Within r²SCAN, TaVMoRu (F$\bar{4}$3m) is found to have a DOS within ~0.2 eV of E$_{F}$ of 0.409 states/eV per atom, a Drude plasma energy ħω_p averaged over directions of 3.431 eV and a ⟨ρλ⟩ (orientational average) of 20.20 10⁻¹⁶ Ω m².
PtRuO$_{4}$ (I4$_{1}$md) was studied in r²SCAN, where its DOS effective mass m$_{d}$* of the conduction band equals 2.4 m_e, its conduction-band effective DOS at room temperature equals 9.4e+19 per cm³, its ΔE to next CB (same spin) equals 0.40 eV, its hole effective mass equals 1.5 m_e, its hole DOS mass m$_{dh}$ equals 2.4 m_e and its valence-band effective DOS at room temperature equals 9.4e+19 per cm³.
Li$_{2}$CeCmMo$_{4}$O$_{16}$ (P$\bar{4}$) was studied in r²SCAN+U, where its formation energy relative to the convex hull equals 10 meV per atom, its volumetric mass density equals 5.53 g/cm^3 and its M$_{tot}$ equals 8 μB per formula unit.
Within r²SCAN+rVV10, Ba$_{7}$AgSb$_{2}$O$_{2}$ (I4/mmm) is found to have a N_5d(E$_{F}$) of Ba in states/(eV·Ba atom) of 0.23, a N_4d(E$_{F}$) of Ag in states/(eV·Ag atom) of 0.017, a N_5s(E$_{F}$) of Sb in states/(eV·Sb atom) of 0.002, a N_5p(E$_{F}$) of Sb in states/(eV·Sb atom) of 0.021 and a N_2p(E$_{F}$) of O in states/(eV·O atom) of 0.003.
F$\bar{4}$3m BP(100) with a R3m NiS(10$\bar{1}$1) overlayer was studied in r²SCAN+rVV10, where its shortest distance across the interface equals 1.91 angstrom and its interface dipole equals 0.192 eV.
Sc$_{2}$Nb$_{2}$C$_{3}$ (C2/m) was studied in r²SCAN (remark: metallic, and in good metals electrons carry most of the heat), where its Pugh's ratio B/G equals 1.36, its longitudinal acoustic velocity equals 7.78 km s⁻¹, its v$_{t}$ equals 4.75 km s⁻¹, its Debye sound velocity v$_{D}$ equals 5.24 km s⁻¹, its Debye temperature (Θ$_{D}$) equals 653 K and its κ$_{L}$,min equals 1.7 W/m-K.
Within r²SCAN+U, V$_{3}$Si$_{2}$O$_{8}$ (Pc) is found to have a magnetization M of 0.00 μ_B/atom.
Within HSE06, Al on Sn's site next to Al on Sn's site in rutile SnO2 (P42/mnm) is found to have an association energy (Al$_\text{Sn}^{×}$ + Al$_\text{Sn}^{•}$ → (Al$_\text{Sn}$–Al$_\text{Sn}$)$^{•}$, > 0 is attractive) of 0.35 eV, an association energy (Al$_\text{Sn}^{×}$ + Al$_\text{Sn}^{×}$ → (Al$_\text{Sn}$–Al$_\text{Sn}$)$^{×}$, > 0 is attractive) of 0.26 eV, an association energy (Al$_\text{Sn}$′ + Al$_\text{Sn}^{×}$ → (Al$_\text{Sn}$–Al$_\text{Sn}$)′, > 0 is attractive) of 0.37 eV and an association energy (Al$_\text{Sn}$′ + Al$_\text{Sn}$′ → (Al$_\text{Sn}$–Al$_\text{Sn}$)′′, > 0 is attractive) of -0.44 eV.
Within r²SCAN, the (001) facet of MnPt$_{5}$ (C2/m) (terminated by 3 Pt over MnPt$_{2}$) is found to have a WF of 5.58 eV.
Within r²SCAN, LaMg$_{2}$Zn$_{2}$In$_{2}$ (R$\bar{3}$m) (remark: metallic, and in good metals electrons carry most of the heat) is found to have a Pugh's ratio B/G of 1.41, a longitudinal acoustic velocity of 4.42 km s⁻¹, a v$_{t}$ of 2.67 km s⁻¹, a Debye sound velocity v$_{D}$ of 2.95 km s⁻¹, a Debye temperature (Θ$_{D}$) of 307 K and a κ$_{L}$,min of 0.66 W/m-K.
Mg$_{2}$TiO$_{4}$ (dimagnesium titanate) (P4$_{1}$22) was studied in r²SCAN (remark: signs depend on the cell's orientation), where its piezoelectric tensor component e$_{14}$ equals -0.06 C m⁻².
Within r²SCAN, Ca$_{3}$Ga$_{2}$Ge$_{4}$ (C2/m) is found to have an elastic stiffness C44 of 25.7 GPa, an elastic stiffness C55 of 36.1 GPa, an elastic stiffness C66 of 38.7 GPa, an elastic stiffness C15 of 1.1 GPa, an elastic stiffness C25 of -8.8 GPa and an elastic stiffness C35 of -5.4 GPa.
The (101) surface of NaPoSe2 (I41/amd) (5.3 Å film) was studied in PBEsol, where its DOS within ~0.2 eV of E$_{F}$ equals 0.430 states/eV per atom.
Within r²SCAN with HSE06 band edges, F$_\text{O}$ in Ruddlesden-Popper distrontium stannate (I4/mmm) (site 4e at 0 0 0.16) is found to have an ε(+/-) − E$_{v}$ of 3.88 eV and an E$_{c}$ − ε(+/-) of 0.63 eV.
Within r²SCAN, Ga2InZr (P4/mmm) is found to have an average Bader volume of Zr of 15.9 Å^3, an average Bader volume of In of 21.1 Å^3 and an average Bader volume of Ga of 19.3 Å^3.
HfTiN$_{2}$ (R$\bar{3}$m) was studied in PBEsol+SOC, where its a-axis resistivity at room temperature equals 17 μΩ·cm and its resistivity parallel to c at room temperature equals 19 μΩ·cm.